First-principles data

## intermetallic Zn₂Sn (Imm2)
r²SCAN results
avg. Bader vol. (Zn): 16.0 Å^3
avg. Bader vol. (Sn): 26.5 Å^3

## C₁₃H₁₀Br₂FNO (P1̄)
r2SCAN+rVV10 results
modulus of rigidity: 3.7 GPa
Young's modulus (Y): 10.0 GPa
Poisson's ratio: 0.36
ρ_calc: 1.90 g/cm³
bulk modulus −V(∂P/∂V): 12.1 GPa
universal anisotropy index A^U: 1.1

## strontium silver aluminum germanide (SrAg₂AlGe) (Imm2)
r²SCAN results
lowest zone-center optical phonon frequency (negative if imaginary): 57.18 cm-1

## BaDy2PdO5 (P4/mbm), (001) surface, ending in half a plane of O over BaPd, from the bulk band edges
HSE results
remark: 4f levels left out
surface electron affinity χ: 2.48 eV

## strontium palladium oxide (SrPd₃O₆) (Cmmm)
r²SCAN results
shortest Pd–O bond length: 1.99 Å
shortest Sr–O bond length: 2.42 Å

## gallium aluminum phosphide (GaAlP₂) (P4̄m2), point defect Alᵢ
HSE results
remark: further charges may be stable
(+/0) defect level above the top of the valence band: 2.22 eV
(+/0) defect level below the bottom of the conduction band: 0.07 eV

## PtSe2 (Cmcm)
HSE results
theoretical band gap: 0.00 eV
experiment: PtSe2 (1T, P-3m1): band gap = 0.62 eV (film, bilayer, scanning tunneling spectroscopy)

## yttrium copper selenide (YCuSe₂) (P2/m), point defect Yᵢ
HSE results
remark: further charges may be stable
(3+/2+) defect level above the top of the valence band: 0.95 eV
(3+/2+) defect level below the bottom of the conduction band: 0.66 eV
(2+/+) defect level above the top of the valence band: 1.50 eV
(2+/+) defect level below the bottom of the conduction band: 0.11 eV
(+/0) defect level above the top of the valence band: 1.58 eV
(+/0) defect level below the bottom of the conduction band: 0.02 eV

## hexagonal Br₃CdCs, point defect Csᵢ
r2SCAN+rVV10 with HSE06 band edges results
remark: further charges may be stable
number of unpaired electrons in the +1 charge state: 0.00
number of unpaired electrons in the 0 charge state: 1

## cesium sodium silver fluoride (CsNa₄Ag₃F₁₂) (Im3̄)
r²SCAN results
η_Q(Ag): 0.03
fluorine electric field gradient (V_zz): 13.8 ×10²¹ V/m²
η_Q(F): 0.10

## Ce4Sb3 (I-43d)
r2SCAN+rVV10 results
density of states at the Fermi level with spin-orbit coupling: 0.43 per eV per atom

## zirconium oxide (ZrO₂) (Pca2₁), point defect Pᵢ
DD-RSH-CAM results
(-/3-) defect level above the top of the valence band: 4.66 eV
(-/3-) defect level below the bottom of the conduction band: 1.78 eV

## monoclinic F₆InKRb₂
HSE results
electronic dielectric constant: 1.98
optical index n: 1.41
optical anisotropy Δn: 0.002
optical reflectivity at photon energies below E_g: 0.029
electronic polarizability volume: 11.0 Å³ per formula unit

## rubidium calcium palladium fluoride (Rb₂CaPd₃F₁₂) (C2/m)
r²SCAN results
atomization energy per atom: 3.77 eV/atom
ρ_calc: 4.19 g/cm³

## zinc indium sulfide (Zn₂In₂S₅) (P3̄m1)
r2SCAN+rVV10 results
total magnetic moment per atom: 0.00 Bohr magnetons per atom

## hafnium zirconium sulfide (HfZrS₆) (Pm)
r²SCAN results
powder d_eff: 3.53 pm/V
max. d_SHG (all polarizations parallel): 8.61 pm/V
nonlinear optical Miller delta δ_M: 0.017 pm/V

## intermetallic CeIr₂ (Fd3̄m)
OFR2 results
total magnetic moment per atom: 0.00 Bohr magnetons per atom

## cesium sodium plutonium chloride (CsNaPuCl₆) (P3̄1c)
r2SCAN+U results
Na quadrupolar coupling constant C_Q (absolute value): 0.405 MHz
highest Na NQR frequency: 0.222 MHz
chlorine electric field gradient (V_zz): 5.89 ×10²¹ V/m²
η_Q(Cl): 0.32
Cl quadrupolar coupling constant C_Q (absolute value): 11.6 MHz
highest Cl NQR frequency: 5.92 MHz

## I4/mmm TaNi2(001) on Fm-3m PbSe(100)
r2SCAN+rVV10 results
shortest nearest-neighbour distance across the interface: 2.37 Å

## intermetallic CaY₈ (I4/mmm), (110)-oriented surface, 22.6 Å film
r²SCAN results
DOS within ~0.2 eV of E_F: 1.963 states/eV per atom

## CaMgPt (Pnma)
r²SCAN results
r.m.s. amplitude of vibration of calcium parallel to the a axis at 298 K: 0.098 Å
rms vibrational amplitude of Ca in the b direction at 298 K: 0.101 Å
rms displacement of Ca along c at 298 K: 0.098 Å
r.m.s. amplitude of vibration of magnesium parallel to the a axis at 298 K: 0.099 Å
rms vibrational amplitude of Mg in the b direction at 298 K: 0.099 Å
rms displacement of Mg along c at 298 K: 0.098 Å

## intermetallic WPd₃ (I4/mmm)
OFR2 results
average volume per atom: 14.6 Å3/atom

## MgIn5Ga2 (I4/mmm)
r²SCAN results
unscreened intraband plasma energy: 8.93 eV
smallest principal Drude plasma energy ħω_p: 8.62 eV
lowest-energy plasmon: 11.62 eV
plasmonic quality factor −ε_1/ε_2 at 633 nm: 2.1
α_s (opaque sample): 10 %
visible light transmittance of a 10 nm film: 14 %

## BSi₃Zr₅ (P6₃/mcm), (101̄0)-oriented surface
r²SCAN results
work function: 4.44 eV